Q: What does revTPSS give for calcium aluminum niobium oxide (Ca$_2$AlNbO$_6$) in Fm$\bar{3}$m (remark: doubtful)?
A: The hole mass (harmonic mean over directions) is 1.135 m_e.

Task: estimate the HSE06 result for the magnesium–magnesium complex (MgHf–MgHf) in m-hafnium oxide (remark: Mg_Hf–Mg_Hf(-4) may not be converged; shallow levels aren't counted).
Answer: lowest stable charge -4 e

Task: estimate the r²SCAN result for Y$_2$AgIn$_8$ intermetallic in P4/mmm.
Answer: field gradient Vzz (Y) -0.90 ×10²¹ V/m², field gradient's asymmetry (Y) 0.00, field gradient Vzz (Ag) 0.97 ×10²¹ V/m² and field gradient's asymmetry (Ag) 0.00

Task: estimate the r²SCAN+rVV10 result for Rb2NpCl2F4 in C2/m.
Answer: magnetisation 0.16 T

Q: What does r²SCAN+rVV10 with HSE06 band edges give for Pb(001) in contact with scheelite-type HfGeO$_4$(112)?
A: The electron barrier is 2.84 eV.

Task: estimate the PET-OMAD-S+D3(BJ) (machine-learned potential) result for hexagonal antiperovskite Ba$_3$NBi.
Answer: volume 31 Å³/atom

Q: What does r²SCAN+rVV10 give for MgPTe3 in C2/m?
A: The mean Bader charge (Mg) is 1.63 e, the mean Bader charge (P) is -0.16 e and the mean Bader charge (Te) is -0.49 e.

Task: estimate the r²SCAN result for tungsten zinc silicide (W$_8$ZnSi) in P4/nmm.
Answer: calculated band gap 0.0 eV

Q: What does a dielectric-dependent hybrid with spin–orbit coupling give for the SrTiO$_3$–LaAlO$_3$ heterointerface (substrate: NdGaO$_3$(001)) (remark: this method failed a lab check: barrier for electrons)?
A: The electron barrier from the first layer into the second is 1.732 eV.

Q: What does HSEsol give for lithium strontium silver oxide (LiSr$_2$AgO$_4$) in P4/mmm?
A: The lowest optical phonon at the zone centre (negative if imaginary) is 104.0 cm⁻¹.

Task: estimate the HSE06 result for LaCuTeS in P2$_1$/c.
Answer: calculated least direct gap 1.06 eV

Task: estimate the PBEsol result for AuInGa$_2$ intermetallic in P4/mmm (keeping the AuInSn$_2$ lattice) (remark: without LO-TO splitting).
Answer: highest zone-center phonon 113 cm-1

Q: What does HSE06 give for double perovskite Ca$_3$OsO$_6$?
A: The calculated least direct gap is 1.22 eV.

Task: estimate the HSE06 result for In$_7$Al$_{28}$As$_{12}$S$_2$Sb$_{21}$ in P1 (widely separated impurity pair) (remark: doubtful: it includes the strain energy of another functional's geometry).
Answer: interaction energy of the pair (negative for attraction) 0.018 eV

Q: What does HSE06 give for Ge$_4$Si in C2/m (remark: doubtful: it includes the strain energy of another functional's geometry)?
A: The formation energy is 0.0 eV/atom.

Task: estimate the r²SCAN result for yttrium rhodium platinum silicide (YRhPt$_2$Si$_2$) in P$\bar{3}$m1.
Answer: mean Bader charge (Y) 1.88 e, mean Bader charge (Rh) -0.29 e, mean Bader charge (Pt) -1.87 e and mean Bader charge (Si) 1.07 e

Q: What does PBEsol give for Ti$_3$Co$_2$Cu$_2$ intermetallic in I4/mmm (under an applied pressure of 3 GPa)?
A: The spin polarisation near the Fermi level is -28.44 % and the largest spin moment on one atom is 0.407 μB.

Q: What does r²SCAN+U give for CdV$_2$O(PO$_4$)$_2$ in Pnma?
A: The mean Bader charge (Cd) is 1.47 e, the mean Bader charge (V) is 2.01 e, the mean Bader charge (P) is 3.88 e and the mean Bader charge (O) is -1.47 e.

Q: What does HSE06 give for substitutional silicon on the oxygen site (SiO) in glassy O$_{0.625}$Al$_{0.25}$Hf$_{0.125}$ (remark: this method failed its lab check; a learned potential made the glass)?
A: The standard deviation over sites of the transition level above valence band (+2/+1) is 0.25 eV, the standard deviation over sites of the transition level above valence band (+1/0) is 0.28 eV, the standard deviation over sites of the transition level above valence band (0/-1) is 0.24 eV, the standard deviation over sites of the transition level above valence band (-1/-2) is 0.49 eV, the standard deviation over sites of the transition level above valence band (+2/0) is 0.23 eV and the standard deviation over sites of the transition level above valence band (0/-2) is 0.27 eV.

Q: What does PBEsol give for In$_3$Ga$_2$As$_2$Sb$_3$ in I$\bar{4}$m2?
A: The formation energy is -0.1 eV/atom.

Task: estimate the r²SCAN+D3(BJ) result for substitutional palladium on the aluminum site (PdAl) in tungsten aluminum oxide (WAlO$_4$) in C2/m (substituted fraction x = 1/8).
Answer: substitution energy 7.8 eV

Task: estimate the r²SCAN result for Nd3Si2S8I in C2/c.
Answer: rms displacement at 298 K (Nd, a) 0.097 Å, rms displacement at 298 K (Nd, b) 0.095 Å, rms displacement at 298 K (Nd, c) 0.100 Å, rms displacement at 298 K (Si, a) 0.092 Å, rms displacement at 298 K (Si, b) 0.091 Å and rms displacement at 298 K (Si, c) 0.083 Å

Q: What does r²SCAN give for yttrium tungsten germanide (YWGe$_3$) in P6$_3$/mmc?
A: The permittivity at 633 nm (ε1) is 13 and the permittivity at 633 nm (ε2) is 17.

Q: What does r²SCAN with spin–orbit coupling give for Ti$_3$CoPt$_2$ intermetallic in P4/mmm?
A: The spin magnetisation is 0.29 T.

Q: What does PET-OMAD-S+D3(BJ) (machine-learned potential) give for a freestanding sheet of Ag$_2$BrI in P6$_3$mc (1 ML)?
A: The cleavage energy is 0.4 J/m2.

Q: What does r²SCAN give for zirconium vanadium boride (ZrVB$_4$) in Immm?
A: The density is 5.627 g/cm³, the mean distance to the nearest neighbour is 1.982 Å, the lattice constant a is 3.085 Å, the lattice constant b is 5.322 Å, the lattice constant c is 6.664 Å and the mean distance from the Zr site to its 12 nearest neighbours is 2.442 Å.

Q: What does r²SCAN give for the (101) surface of barium nickel copper arsenide (BaNiCuAs$_2$) in I$\bar{4}$m2 (As termination above Cu)?
A: The work function is 4.3 eV.

Task: estimate the r²SCAN+rVV10 and r²SCAN result for Cs$_2$Ba$_3$Cu$_2$Sb$_2$S$_{10}$ in C2/m.
Answer: electron Frohlich coupling 2.74, electron polaron binding 59 meV, electron polaron mass 2.1 m_e, hole Frohlich coupling 4.37, hole polaron binding 97 meV and mean longitudinal polar phonon 21 meV

Q: What does r²SCAN+rVV10 give for glassy HfSiO$_x$N$_y$ (Hf:Si = 74:26, O:N = 89:11) (remark: a learned potential made the glass)?
A: The electronic dielectric constant is 4.00 and the static dielectric constant is 14.9.

Q: What does r²SCAN give for scandium cobalt phosphide (ScCo$_6$P$_4$) in P$\bar{6}$m2?
A: The elastic constant (C11) is 389 GPa, the elastic constant (C12) is 125 GPa, the elastic constant (C13) is 133 GPa, the elastic constant (C33) is 384 GPa and the elastic constant (C44) is 88.1 GPa.

Task: estimate the r²SCAN+rVV10 with HSE06 band edges result for a bromine vacancy defect (VBr) in lithium calcium yttrium bromide (LiCaYBr$_6$) in P$\bar{3}$1c (growth conditions most conducive to defect formation).
Answer: formation energy with Fermi level at valence band top (charge +1) -2.46 eV, formation energy with Fermi level at valence band top (charge 0) 1.58 eV and formation energy with Fermi level at valence band top (charge -1) 6.38 eV

Task: estimate the r²SCAN result for CuNi$_7$Sn$_8$ intermetallic in P$\bar{3}$m1.
Answer: elastic constant C33 201.9 GPa, elastic constant C44 83.57 GPa, Poisson's ratio (Hill average) 0.302, longitudinal speed of sound in a polycrystal 4.757 km/s, transverse speed of sound in a polycrystal 2.535 km/s and elastic Debye temperature 326.8 K